* scheelite-type GdVO4: r2SCAN Néel temperature T_N 2.2 K, mean-field transition temperature T_MF 3.6 K, Weiss temperature -4.5 K, bandwidth of spin-wave excitations 0.29 meV, maximum spin-wave velocity 0.12 km s⁻¹, min. magnon speed 0.07 km s⁻¹ [experiment: GdVO4 (I41/amd): Néel temperature 2.427 K (from critical power-law fit, magnetoelectric susceptibility)]
* Ba3YZr2O9 (P-3m1): r2SCAN mean-field transition temperature T_MF 98 K, Weiss temperature 98 K, bandwidth of spin-wave excitations 699 meV
* Cu5Au (Cm): r2SCAN real part of the dielectric constant at a wavelength of 633 nm -11, imaginary part of the dielectric function at 633 nm 12
* LaAm3N4 (Cmmm): r2SCAN ε″ (interband, 0.5 eV) 33, ε″ (interband, 0.75 eV) 20, ε″ (interband, 1 eV) 13, ε″ (interband, 1.25 eV) 8.7, ε″ (interband, 1.5 eV) 6.1, ε″ (interband, 2 eV) 6.3
* Zr6CoCu (I4/mmm): r2SCAN + SOC magnetization due to electron spin 0.08 T
* Y3Zn2Al3 (Cmcm): r2SCAN fractional change in magnetic moment per fractional change in volume 0.21, bulk modulus (K) 74.0 GPa
* SrIn2O4 (Pnma): r2SCAN main Raman peak position 529 cm⁻¹, % of total integrated Raman intensity in the dominant peak 30, Raman scattering efficiency of the most intense mode 58 ×10⁻⁹ per cm per sr, Raman efficiency summed over all modes 190 ×10⁻⁹ per cm per sr, mean ε_∞ 4.18
* Ru2MnSn (Fm-3m), (1 1 1)-oriented surface, terminated by half a layer of Ru, with Sn beneath: r2SCAN workfunction 4.33 eV
* RhVSe4 (Cm): r2SCAN+rVV10 bulk interlayer spacing 5.97 Å, min. interlayer contact length 3.54 Å
* Hf4CN3 (Pm-3m), (1 0 0)-oriented surface, Hf2N2-terminated, with Hf2CN beneath: r2SCAN workfunction 2.09 eV
* Tl2CuInF6 (Fm-3m): r2SCAN shifted to the HSE06 gap direct contribution to the absorption coefficient at 589 nm 0.00 per μm, ideal PCE at 0.5 μm absorber thickness (direct transitions only) 12.6 %
* ordered Ag2Te0.75Se0.25 (P1): r2SCAN shifted to the HSE06 gap principal refractive index at 589 nm (22° from a) 4.00, refractive index at 589 nm in a direction 29° from the b axis 4.34, principal index of refraction at λ = 589 nm with vibration direction 26° from c 4.62